| crystal | space group | functional | remark | magnetic moment [μB/formula unit] |
|---|---|---|---|---|
| VOF₃ | R-3 | r2SCAN | - | 0.00 |
| AuHgPb | F-43m | r2SCAN | - | 0.00 |
| LiFeAs₂O₇ | C2 | r2SCAN+U | - | 0.00 |
| MgMn7Cr4O16 | C2 | PBE+U | another spin order may be lower | 5.01 |
| CaCu3Ge4O12 | Im-3 | PBEsol+U | - | 3.0 |
| L12 FeNi₃ | - | vdW-DF3-opt2 | - | 4.74 |
| BeV₂O₆ | I4/mmm | PBEsol | - | 0.00 |
| UOS | P4/nmm | r2SCAN | other calculations of this phase find no net moment | 2.00 |
| Nb4MnRuIr6 | C2/m | HISS | another spin order may be lower | 2.71 |
| CrPO₄ | I4₁md | r2SCAN+U | - | 0.00 |
| CaSnN₂ | Pna2₁ | r2SCAN+rVV10 | - | 0.00 |
| CaCoSi₂O₆ | C2/c | r2SCAN+U | - | 0.00 |
| InNb₄O₆ | P4/mmm | r2SCAN | - | 0.00 |
| NaAlS₂ | I4/mcm | HSEsol | - | 0.00 |
| K₂TlVO₄ | I-42m | r2SCAN+rVV10 | - | 0.00 |
| Ti2Ni-type Hf₂Rh | - | r2SCAN | - | 0.00 |
| Fe₃Pt₄Ni₂ | C2/m | optB88-vdW | - | 11.47 |
| TiTa₃O₈ | P2/m | HSE06 | another spin order may be lower | 1.45 |
| In₃CrNi₂O₆ | C2/m | r2SCAN+rVV10 | another spin order may be lower | 5.07 |
| Cs₂Cu₂CrTe₄ | C2/m | r2SCAN+rVV10 | - | 2.83 |
| AgCu₃I₄ | I-42m | r2SCAN | - | 0.00 |
| VRe2 | Fd-3m | r2SCAN | another spin order may be lower | 1.62 |
| W₂FePt₉ | P4/mmm | LDA (VWN) | another spin order may be lower | 2.87 |
| Mo₅Cr₄ | I4/mmm | LDA | - | 0.00 |
| ZrFe2P2 | Pnma | r2SCAN | - | 0.00 |
| As2O3 | Pna21 | r2SCAN+D4 | - | 0.00 |
| TmAg2B2C | I4/mmm | LAK | another spin order may be lower | 1.47 |
| Mn3Ge5Br16 | C2/m | HSE06 | the magnetic order is undecided | 5.00 |
| Ni5O4S | P63/mmc | r2SCAN | - | 0.00 |
| MgNiSiO₄ | Pnma | r2SCAN+U | - | 0.00 |
| La₅SbTe₃I | I4mm | r2SCAN+rVV10 | - | 0.00 |
| OsCuAl₃ | P3m1 | r2SCAN | - | 0.00 |